Within DFT-r2SCAN, tetragonal Al5Mn3 in No. 139 is found to have a cell volume V of 225.4 Å³ and a number of formula units Z of 2. Within DFT-r2SCAN, rhombohedral CuNi2La in No. 166 is found to have a cell volume V (hexagonal axes, 36 atoms) of 558.7 Å³. hexagonal Bi3TiLa5 in No. 193 was studied in r²SCAN+rVV10, where its cell volume V (18 atoms) equals 568.4 Å³. tetragonal Ta5Ge3 in No. 140 was studied in AM05, where its cell volume V equals 518.7 Å³, its number of formula units Z equals 4 and its volume per atom equals 16.21 Å³. Within r²SCAN+SOC, CaScAu in P-62m is found to have a cell volume V of 218.2 Å³ and a number of atoms in the cell of 9. Within r²SCAN+rVV10, trigonal SbTe2 in No. 164 is found to have a cell volume V of 95.43 Å³, a number of formula units Z of 1 and a volume per atom of 31.81 Å³. Within r²SCAN+U+rVV10, monoclinic InFeRbCl6 in No. 5 is found to have a cell volume V of 526.1 Å³ and a number of atoms in the cell of 18. Within DFT-PBEsol, SnSi8C in R3m is found to have a cell volume V (hexagonal axes) of 577.5 Å³, a number of atoms in the cell of 30 and a volume per atom of 19.25 Å³. monoclinic Bi7O5F11 in No. 5 was studied in MS2, where its cell volume V equals 681.7 Å³ and its number of formula units Z equals 2. Within DFT-PBE, tetragonal PbTiO3 in P4mm (remark: doubtful: it relaxed to a cell whose proportions differ from the given one's by over 8%) is found to have a cell volume V of 70.08 Å³ and a number of atoms in the cell of 5. Within DFT-r2SCAN, trigonal B2Al4N5As in No. 156 is found to have a cell volume V (12 atoms) of 129.0 Å³. Within r²SCAN+SOC, Ti4C3 in Cmmm is found to have a cell volume V of 161.1 Å³ and a number of atoms in the cell of 14. rock-salt cadmium sulphide in No. 225 was studied in TM, where its cell volume V (8 atoms) equals 159.9 Å³. Within DFT-r2SCAN, trigonal Fe2SrO2S2 in No. 164 is found to have a cell volume V of 133.6 Å³ and a number of formula units Z of 1. monoclinic Te2S5 in No. 13 was studied in r²SCAN+rVV10, where its cell volume V (42 atoms) equals 1168 Å³ and its volume per atom equals 27.82 Å³. tetragonal Ni2BaP8 in No. 139 was studied in DFT-r2SCAN, where its cell volume V equals 423.5 Å³ and its number of atoms in the cell equals 22.